PbVAsO$_6$(11-20) surface (space group P312, #149), 10.0 Å thick layer
functional: PBEsol
surface electron affinity: 5.41 eV

amorphous 45Bi$_2$O$_3$-21.7La$_2$O$_3$-33.3HfO$_2$ (mol%)
functional: r²SCAN+rVV10
remark: a learned potential made the glass
mass density ρ$_m$: 7.895 g/cm³
Young's modulus: 59.433 GPa
mean cationic coordination number ⟨CN⟩: 5.635
average bond length d$_{avg}$: 2.293 angstrom
E$_{form}$: -2.464 eV per atom

KCo$_2$Se$_2$ (space group I4/mmm, #139)
functional: r2SCAN
magnitude of the Co quadrupole coupling constant: 90.9 MHz
highest nuclear quadrupole resonance frequency of cobalt: 19.1 MHz
principal EFG component V$_{zz}$ at the Se site: -8.52 ×10²¹ V/m²
selenium electric field gradient (EFG) asymmetry parameter: 0.95

Ca$_2$LaRh$_9$ (space group R-3m, #166)
functional: r2SCAN
ħω_p: 3.39 eV
Fermi-surface rms average of v$_F$: 2.88 ×10⁵ m/s
product of resistivity and mean free path: 14.1 ×10⁻¹⁶ Ω m²
lowest plasma frequency ω$_p$: 2.36 eV
maximum plasma frequency: 3.81 eV
product of bulk resistivity and mean free path (ρ$_{0λ}$) along the optimal axis: 11.9 ×10⁻¹⁶ Ω m²

Mo$_2$GaC(0001) (P6$_3$/mmc)/Ga$_2$AsP(112) (P-4m2) [zincblende (110)] interface
functional: r²SCAN+rVV10 with HSE06 band edges
remark: this method failed a lab check: a barrier's change between two metals on one substrate
n-type Schottky barrier: 0.646 eV
p-type Schottky barrier: 1.11 eV

L12 Cu$_3$Al
functional: r2SCAN
volume-normalized absorption cross-section of a small spherical particle in water, averaged over λ = 700–1350 nm: 0.7 μm² per μm³
volume-normalized absorption cross-section of a small spherical particle in water, averaged over λ = 400–700 nm: 24.5 μm² per μm³

AgCuCdSiS4 (space group I-4)
functional: HSE06
calculated band gap: 2.13 eV

Zn$_2$InPN$_4$ (space group Pmn2$_1$, #31), T/K = 600
functional: r2SCAN
50% thermal conductivity accumulation frequency: 63 1/cm
90% thermal conductivity accumulation frequency: 107 1/cm

La$_2$Ag$_3$Sn$_2$ (space group C2/m, #12)
functional: r2SCAN
abs. cross section per particle volume (small sphere in water, 400–700 nm): 17 μm²/μm³
abs. cross section per particle volume (small sphere in water, 700–1350 nm): 6.1 μm²/μm³

C11b Ti$_2$Pd
functional: r2SCAN
mean atoms-in-molecules (AIM) basin volume for Pd: 21.6 Å³

beta-barium tetraborate(100) surface, terminated by 2 O, with 2 B beneath, from the bulk band edges
functional: HSE06
surface electron affinity: -1.01 eV

LaHfIn$_6$ (space group P4/mmm, #123)
functional: r2SCAN
indium 5s occupation number per atom: 1.1
DOS-weighted average of E − E$_F$ over occupied In 5s states: -5.53 eV
indium 5p occupation number per atom: 1.9
DOS-weighted average of E − E$_F$ over occupied In 5p states: -3.29 eV

Ga$_4$TiO$_8$ (space group C2/m, #12), vacant O site (Va$_{O}$), 4i site at (0.17, 0, 0.22), under the growth conditions most favorable for the defect
functional: r²SCAN with HSE06 band edges
remark: further charges may be stable
formation energy in the +2 charge state with the Fermi level at the valence band maximum: -5.11 eV
formation energy in the 0 charge state with the Fermi level at the valence band maximum: 1.98 eV

Pb$_2$SeBr$_2$ (space group R-3m, #166)
functional: r²SCAN shifted to the HSE06 gap with spin–orbit coupling
refractive index n (λ → ∞): 2.88
electronic part of the relative permittivity (ε$_{el}$): 8.32
refractive index n (λ = 589 nm): 3.41
Δn(λ → ∞): 0.137
birefringence Δn at 589 nm: 0.200
lowest photon energy with direct absorption coefficient α$_{dir}$ ≥ 1 μm⁻¹: 1.59 eV

BiCu$_3$Cr$_4$O$_{12}$ (space group Im-3, #204)
functional: r²SCAN+U
B/G: 1.90
longitudinal wave speed c$_L$: 7.49 km/s
shear sound velocity: 4.16 km/s
average acoustic velocity: 4.64 km/s
Debye temperature T$_D$: 646 K
κ$_L$,min: 1.9 W/m-K

Sc$_4$BBi$_2$ (space group I4/mmm, #139)
functional: r2SCAN
L* (CIELAB colour): 69
CIELAB a*: 3
CIELAB b*: -3
CIELAB chroma C*: 5

argentic fluoride (space group P4$_1$2$_1$2, #92)
functional: r2SCAN
mass per unit volume: 5.77 g/cm³
decomposition energy (negative if stable): 20 meV/atom
cohesive energy per atom: 2.83 eV per atom
lab value: AgF2 (Pbca): density = 5.942 g/cm³ (293 K)

NbCoB$_2$ (space group Pnma, #62), Rh incorporated on the Co sublattice (Rh$_{Co}$), substituted fraction x = 1/8
functional: rVV10
remark: doubtful: it includes the strain energy of another functional's geometry
substitutional energy: 0.76 eV

Au(001) on CaTiO$_3$(001) (orthorhombic perovskite type)
functional: r²SCAN+rVV10
remark: this method failed a lab check: a work of adhesion's change between two substrates
work of separation (WoS): 0.79 J/m2
W$_{ad}$ (capped at 2γ_metal): 0.79 J/m2
wetting angle: 116 degrees

CaPt$_6$B$_2$ (space group P6/mmm, #191)
functional: r2SCAN
remark: metallic, and in good metals electrons carry most of the heat
Wiedemann–Franz estimate of κ$_e$ at T = 300 K: 93 W/m-K
B/G: 3.72
longitudinal wave speed c$_L$: 4.20 km/s
shear sound velocity: 1.87 km/s
average acoustic velocity: 2.11 km/s
Debye temperature T$_D$: 247 K
κ$_L$,min: 0.69 W/m-K

ordered zinc blende InGaAs$_2$, vacancy-assisted diffusion of substitutional Te on As sites, q = +2
functional: HSE06
remark: The guest and the vacancy have formal charges of one sign, so they may repel, and be kept together only by the definition; In r2SCAN, at the highest saddle, a mostly filled level lies 0.22 eV above the host's conduction edge, so with that method's gap the defect may not hold this charge there
migration energy in the (0 0 1) plane: 2.57 eV

Sc$_4$CoRu$_3$C$_8$ (space group I-42m, #121), pressurized to 6 GPa
functional: vdW-DF3-opt1
volume: 10.8 Å³/atom

RbTmS$_2$(0001) (R-3m) on YF$_3$(101) (Pnma)
functional: r²SCAN+rVV10
work of interfacial separation: 0.25 J/m2
shortest distance across the interface: 2.96 angstrom
potential step due to the interface dipole: -0.68 eV

Cu4Al3 (space group C2/m)
functional: optPBE-vdW
calculated band gap: 0.00 eV
lab value: Cu4Al3 (monoclinic): band gap = 0 eV (metallic, no gap)

TiSn$_3$O$_8$ (space group Immm, #71), F incorporated on the O sublattice (F$_{O}$), Wyck. pos. 8m, x/a = 0.24, y/b = 0, z/c = 0.19
functional: HSE06
remark: further charges may be stable
ZPL for capture of a valence-band hole (initial charge state 0): 3.14 eV
Franck–Condon shift for hole capture at charge 0: 1.01 eV
average phonon energy for hole capture in charge state 0: 77 meV
lower limit on the Huang–Rhys factor for hole capture by a center of charge 0: 13.0
classical barrier for nonradiative hole capture in charge state 0: 1.14 eV
vertical emission energy for radiative hole capture by the 0 state: 2.14 eV

monoclinic gallium sesquioxide, complex of Li incorporated on the Ga sublattice and Li incorporated on the Ga sublattice (Li$_{Ga}$–Li$_{Ga}$)
functional: PBE0
remark: the host may rearrange around Li_Ga–Li_Ga(+2); the host may rearrange around Li_Ga–Li_Ga(+1)
E(2+/1+) - E$_{VBM}$: 1.19 eV

Pd$_2$Al (space group Pnma, #62), Pd 3d photoelectron line, reference: palladium, in space group 225
functional: r2SCAN
Fermi-referenced E$_B$: 336.37 eV
chemical shift of the core level: 1.29 eV
initial-state CLS: 0.64 eV
final-state part of the XPS binding energy shift: 0.66 eV

La$_4$GeSb$_2$Se (space group P2/m, #10)
functional: r²SCAN+rVV10
maximum ρλ over the transport axes: 129 ×10⁻¹⁶ Ω m²

Ba$_5$PtSe$_4$ (space group I4/mmm, #139), hole carriers
functional: r²SCAN with spin–orbit coupling
remark: The undoped crystal's own electrons and holes change the coefficient by 10 μV/K or more up to 10¹⁸ per cm³ at 900 K, and the second set's often at heavier doping and lower temperature too. Those values hang on the gap, and on giving electrons and holes the same relaxation time. r2SCAN usually makes a gap too narrow
Seebeck coefficient α for a doping density of 1e+18/cm³ at 900 K: 767 uV/K
Seebeck coefficient α for a doping density of 1e+19/cm³ at 900 K: 592 uV/K
Seebeck coefficient α for a doping density of 1e+20/cm³ at 900 K: 394 uV/K
Seebeck coefficient α for a doping density of 1e+21/cm³ at 900 K: 206 uV/K

CaRhAl$_4$Si$_2$ (space group P4/mmm, #123)
functional: r2SCAN
bare Drude plasma energy: 3.50 eV
minimum unscreened plasma energy over polarizations: 2.54 eV
lowest plasmon excitation energy: 16.00 eV
fraction of incident sunlight absorbed by an opaque specimen: 47 %
daylight transmission at 10 nm thickness: 20 %
spectral width of the hyperbolic regime: 0.00 eV

chalcopyrite silver selenogallate, T/K = 300
functional: r²SCAN+rVV10
50% thermal conductivity accumulation frequency at 100 nm grain size: 39 1/cm
90% thermal conductivity accumulation frequency at 100 nm grain size: 110 1/cm

W4GeSi7 (space group P4mm)
functional: r2SCAN
bulk resistivity at room temperature: 11.7 μΩ cm